First-principles data

Mg2HfTiN4 (space group P2/m) was studied in hybrid DFT (HSE06), where its E_form equals -1.46 eV/atom.
ZnGaSn2 (space group P4/mmm) was studied in DFT (r2SCAN), where its interband imaginary permittivity ε″ at 3 eV equals 6.4 and its interband imaginary permittivity ε″ at 5 eV equals 1.3.
Within DFT (LDA), Mg2AgGaTe4 (space group I-42m) is found to have a conduction-band effective mass of 0.12 m_e.
glassy 28.3In2O3·55.1SnO2·16.7Ga2O3 was studied in r2SCAN+rVV10 (remark: a learned potential made the glass), where its mean Born charge of Ga equals 3.05 e, its mean Born charge of In equals 3.33 e, its mean Born charge of O equals -2.09 e and its mean Born charge of Sn equals 4.02 e.
Within r2SCAN+U, AgNi(SO4)F (space group P-1) is found to have a principal component of the electric field gradient at the silver site of 7.46 ×10²¹ V/m², an asymmetry parameter of the electric field gradient at Ag of 0.84, a principal component of the electric field gradient at the sulfur site of -0.84 ×10²¹ V/m², an asymmetry parameter of the electric field gradient at S of 0.54, a modulus of the sulfur nuclear quadrupole coupling e²Qq/h of 1.41 MHz and a highest S NQR frequency of 0.741 MHz.
ZnV3O7 (space group Pnma) was studied in r2SCAN+U, where its density equals 4.09 g/cc and its E_hull (compound itself excluded from the hull) equals 40 meV per atom.
Within r2SCAN+D3(BJ), a 2D sheet of Ni2SnTe2 (bilayer, parallel stacking, Te over Te) is found to have a near-Fermi-level density of states (DOS, window half-width ≈ 0.2 eV) of 0.600 states/eV per atom and an interlayer binding energy E_b of the two sheets of 0.309 J/m^2.
Within hybrid DFT (HSE06), KAlSeTe (space group I212121) is found to have a computed minimum direct band gap of 3.407 eV.